compound & space group & theory & remark & result \\
\hline
K$_{2}$TeSe$_{3}$ & Cc & DFT (r2SCAN) & doubtful: it relaxed to a cell whose proportions differ from the given one's by over 8% & cell volume V 849.0 Å³; number of formula units Z 4 \\
WSTe & R3m & PBE+D3(BJ) & - & cell volume V (hexagonal axes) 185.1 Å³; number of atoms in the cell 9; volume per atom 20.56 Å³ \\